Calculated properties

[PBEsol+DMFT] nickel indium gallium nitride (Ni9In2GaN3) in P-3m1: linear specific heat coefficient γ = 14.70 mJ/(mol K²)